{"compound": "RhAsS", "space_group": "Pca21", "method": "r2SCAN+SOC", "remark": "The undoped crystal's own electrons and holes change the coefficient by 10 μV/K or more up to 10¹⁸ per cm³ at 900 K, and the second set's often at heavier doping and lower temperature too. Those values hang on the gap, and on giving electrons and holes the same relaxation time. r2SCAN usually makes a gap too narrow. HSE06 gives these bands a gap of 1.83 eV", "undoped Seebeck coefficient (900 K) [μV/K]": 149}